Simulation summary

CdI₂ (R3̄m) / r2SCAN+D3(BJ) / calculated band-gap energy 2.7 eV [lab value: CdI2 (phase not stated): band gap = 3.1 eV (bulk)]
Cr2B (Fddd) / DFT-r2SCAN / main component Vzz of the EFG tensor at B 1.11 ×10²¹ V/m² / EFG asymmetry (B) 0.05 / B NQCC (absolute value) 1.09 MHz / highest ν_NQR(B) 0.545 MHz
Mn5O8 (R-3m) / r2SCAN+U / VB effective density of states at 300 K 7.3e+19 cm⁻³ / separation of the two highest valence bands in the VBM spin channel 0.53 eV / depth of the opposite-spin valence-band top below the VBM 0.80 eV
MgTe (P3m1) / DFT-r2SCAN / lowest optical phonon frequency at Γ (imaginary shown as negative) 23.95 1/cm / average high-frequency dielectric constant 4.953 / polarization-averaged long-wavelength refractive index 2.226 / linear birefringence (e-ray index minus o-ray index) 0.014
ScIn4 (I4/m) / DFT-r2SCAN / CIELAB lightness L* 87 / a* -1 / color parameter b* -2 / C* (CIELAB color) 2
Bi₃GaS₆ (Cmc2₁) / DFT-r2SCAN / refractive index na (E ∥ a) 3.364 / n (E ∥ b) 3.276 / refractive index nc (E ∥ c) 3.313
HgCd₂S₃ (Cc), temperature: 300, mass of: Hg, mass: 112.4 / Boltzmann equation in r2SCAN+rVV10, with Hg's mass set to 112.4 / Γ_4ph/Γ_total of heat-carrying phonons at 300 K (r2SCAN, BTE, mass of one element changed) 43.0 % / phonon mean free path at 50% cumulative lattice thermal conductivity at 300 K (BTE, r2SCAN, one element's mass changed) 12.5 nm / r2SCAN phonon thermal conductivity in the a direction at 300 K from Boltzmann transport theory with one element's mass artificially altered 1.59 W/m-K / b-direction κph at 300 K from the Peierls–Boltzmann equation at the r²SCAN level, with one element assigned a different atomic mass 1.36 W/m-K / phonon thermal conductivity in the c direction at 300 K from the BTE with r2SCAN force constants and one element assigned a different mass 1.56 W/m-K
ScAgGe (P6̄2m) / DFT-r2SCAN / mean atomic volume 18 Å³/atom